Simulation summary

Compound & Symmetry & Method & Bulk modulus [GPa] & experimental value \\
\hline
zinc-blende copper(I) chloride & F$\bar{4}$3m & optB86b-vdW & 56 & bulk modulus 39.33 GPa (zincblende, single crystal, adiabatic, ultrasonic pulse) \\
Zn3BeSe4 & P-43m & r2SCAN & 68 & - \\
Y4Pt3Ag & Pm & r2SCAN & 99 & - \\
Ti6Ta2Mo & P-3 & r2SCAN & 143 & - \\
Pt$_5$Cu & P$\bar{6}$2m & EAM (force field) & 249 & - \\
HoNiHg & P-62m & r2SCAN & 102 & - \\
Be$_3$Zn$_3$Se$_5$Te & P3m1 & PBEsol & 67 & - \\
Ni$_4$Ga$_3$Ge & R3 & r2SCAN & 164 & - \\
Ti$_2$N$_2$F & I4/mmm & r2SCAN & 223 & - \\
Nb$_2$Mo & I4/mmm & r2SCAN+rVV10 & 208 & - \\
Ta$_4$NiB & P4/mcc & r2SCAN & 243 & - \\
HfZr3Pt8 & Immm & PBEsol & 209 & - \\
C16H22Ce2O14P4 & P-1 & r2SCAN+rVV10 & 32 & - \\
Mg2Zr7N9 & P-3m1 & r2SCAN & 225 & - \\
BaPd$_2$Ga & Pmmn & r2SCAN & 56 & - \\
HfNb$_2$Sn & P4$_2$/mmc & PBEsol & 149 & - \\
V$_2$Co$_2$GaSb & I$\bar{4}$2d & r2SCAN & 172 & - \\
Mg$_4$RhIrSi$_2$ & P$\bar{6}$m2 & r2SCAN & 108 & - \\
Y$_2$MgIr$_2$ & Immm & r2SCAN & 107 & - \\
In$_3$Ga$_5$Sb$_8$ & R3m & PBEsol & 47 & - \\
NbVW & P3m1 & PBEsol & 228 & - \\
Fe$_3$Cu & Cmmm & r2SCAN & 171 & - \\
Co$_3$Ti(PO$_4$)$_4$ & Pm & r2SCAN+U & 64 & - \\
Sr$_2$AgBiS$_4$ & P2/m & r2SCAN+rVV10 & 62 & - \\
Pa$_5$Sc$_3$ & P4/mmm & r2SCAN & 73 & - \\
ZnScS$_2$ & R$\bar{3}$m & HISS & 67 & - \\
Ba$_2$YAlO$_5$ & P2$_1$/m & r2SCAN & 83 & - \\
LaYGaAl & Amm2 & PBEsol & 57 & - \\
Na2Sn(OH)6 & R-3 & r2SCAN+rVV10 & 37 & - \\
Zr$_2$PdGa$_2$ & P4/mbm & r2SCAN & 136 & - \\
InSbS$_3$ & P3m1 & MACE-MPA-0+D3(BJ) (machine-learned potential) & 36 & - \\
ZrTaPd$_6$ & P6$_3$/mmc & r2SCAN & 206 & - \\